DFT results

compound, symmetry, case, method, electronic density of states near the Fermi level (within about 0.4 eV) [states/eV per atom]
Y6AsSe5, C2/m, "neutral interstitial O (O_{i}), 36-atom supercell", optB88-vdW, 0.415